Simulation summary

| crystal | space group | functional | remark | energy of mixing from Hf2TiSe6 and Hf2TiS6 in the R-3 structure [meV/atom] |
|---|---|---|---|---|
| triclinic Hf₂TiSeS₅ | P1, triclinic | PET-MAD-S 1.6 (machine-learned potential) | doubtful: it includes the strain energy of another functional's geometry | 1.358 |